First-principles data

Calculations on Sr2CuN (Cmcm) with r²SCAN yield a CIE 1976 lightness of 71, a CIE a* of -1, a b* of 6 and a CIELAB chroma of 6.
Calculations on Sc4Rh2PtZn (R-3m) with r²SCAN yield a CIE 1976 lightness of 71, a CIE a* of 6, a b* of 16 and a CIELAB chroma of 17.
Calculations on Co4YLaB4 (#123) with r²SCAN yield a CIE 1976 lightness of 75, a CIE a* of 0.00, a b* of 9 and a CIELAB chroma of 9.
With r2SCAN+rVV10, we obtain for SrBa2SbN (#123) a CIE 1976 lightness of 62, a CIE a* of 0.00, a b* of -1 and a CIELAB chroma of 1.
Calculations on InZn4Sr2Si3 (#115) with r²SCAN yield a CIE 1976 lightness of 75, a CIE a* of 1, a b* of -6 and a CIELAB chroma of 6.
With r²SCAN, we obtain for Ta2TiScC4 (#10) a CIE 1976 lightness of 71, a CIE a* of -1, a b* of -2 and a CIELAB chroma of 2.
With r²SCAN, we obtain for Rh6CaSi4 (#187) a CIE 1976 lightness of 78, a CIE a* of -2, a b* of 4 and a CIELAB chroma of 4.
Calculations on Ti3Ni12Si (P4/mmm) with r²SCAN yield a CIE 1976 lightness of 83, a CIE a* of 2, a b* of -2 and a CIELAB chroma of 3.
Calculations on SnNi12B5 (#71) with r²SCAN yield a CIE 1976 lightness of 81, a CIE a* of -1, a b* of 5 and a CIELAB chroma of 5.
With r²SCAN, we obtain for CaMg3Rh2 (P6/mmm) a CIE 1976 lightness of 77, a CIE a* of 1, a b* of 1 and a CIELAB chroma of 2.
Calculations on SnTaSe2 (C2) with r²SCAN yield a CIE 1976 lightness of 72, a CIE a* of -3, a b* of 7 and a CIELAB chroma of 7.
With r²SCAN, we obtain for PtFe4Mo (#216) a CIE 1976 lightness of 81, a CIE a* of 0.00, a b* of 0.00 and a CIELAB chroma of 0.00.
With r²SCAN, we obtain for Rh3MnGe2 (#194) a CIE 1976 lightness of 77, a CIE a* of 3, a b* of 5 and a CIELAB chroma of 6.
With r²SCAN, we obtain for cubic V4GaS8 a CIE 1976 lightness of 65, a CIE a* of -3, a b* of -2 and a CIELAB chroma of 3.
Calculations on Zn8Rh3Ca3 (#71) with r²SCAN yield a CIE 1976 lightness of 84, a CIE a* of 0.00, a b* of 3 and a CIELAB chroma of 3.
With r²SCAN, we obtain for AlRuHf (#189) a CIE 1976 lightness of 76, a CIE a* of -1, a b* of 0.00 and a CIELAB chroma of 1.
With r²SCAN, we obtain for SnMgSr (#62) a CIE 1976 lightness of 79, a CIE a* of -2, a b* of 0.00 and a CIELAB chroma of 2.
With r²SCAN, we obtain for Ga2Cu2MgLa (#164) a CIE 1976 lightness of 75, a CIE a* of -1, a b* of -2 and a CIELAB chroma of 2.
With r²SCAN, we obtain for Ir2BaGeAs (#107) a CIE 1976 lightness of 73, a CIE a* of 7, a b* of 8 and a CIELAB chroma of 11.
Calculations on Hg3Ni2La4 (#10) with r²SCAN yield a CIE 1976 lightness of 80, a CIE a* of -1, a b* of 6 and a CIELAB chroma of 7.
Calculations on Cu2Ni6N (#225) with r²SCAN yield a CIE 1976 lightness of 77, a CIE a* of 4, a b* of -2 and a CIELAB chroma of 5.
With r²SCAN, we obtain for Sn7YLa2 (#65) a CIE 1976 lightness of 81, a CIE a* of 2, a b* of -2 and a CIELAB chroma of 2.
Calculations on Pd3BaTe2 (#12) with r²SCAN yield a CIE 1976 lightness of 64, a CIE a* of -6, a b* of -2 and a CIELAB chroma of 6.
Calculations on Cu3Ni2Y (#191) with r²SCAN yield a CIE 1976 lightness of 81, a CIE a* of -2, a b* of 0.00 and a CIELAB chroma of 2.
With r²SCAN, we obtain for ZnCuP (#5) a CIE 1976 lightness of 74, a CIE a* of 1, a b* of -3 and a CIELAB chroma of 3.
With r²SCAN, we obtain for Zn4Mg3Sr2 (#64) a CIE 1976 lightness of 88, a CIE a* of 0.00, a b* of 6 and a CIELAB chroma of 6.
With r2SCAN+rVV10, we obtain for SnSb2Te3 (#164) a CIE 1976 lightness of 84, a CIE a* of 0.00, a b* of -3 and a CIELAB chroma of 3.
With r2SCAN+rVV10, we obtain for Sr3Zn2As4 (C2/m) a CIE 1976 lightness of 66, a CIE a* of -1, a b* of -5 and a CIELAB chroma of 6.
With r²SCAN, we obtain for VAl8 (I4/mmm) a CIE 1976 lightness of 88, a CIE a* of 0.00, a b* of -1 and a CIELAB chroma of 1.
With r²SCAN, we obtain for Ga8Au3Ca3 (#12) a CIE 1976 lightness of 83, a CIE a* of 2, a b* of 2 and a CIELAB chroma of 3.
With r²SCAN, we obtain for Cu2NiMg (#123) a CIE 1976 lightness of 83, a CIE a* of -3, a b* of 1 and a CIELAB chroma of 3.
Calculations on GaZr2Y2Sb (#107) with r²SCAN yield a CIE 1976 lightness of 72, a CIE a* of 3, a b* of 0.00 and a CIELAB chroma of 3.